First-principles data

Al3Cu8CoTi4 (P4/mmm) by EAM (force field) (remark: doubtful: it relaxed to a cell whose proportions differ from the given one's by over 8%) => cell volume (16 atoms) 228.0 Å³, volume per atom 14.25 Å³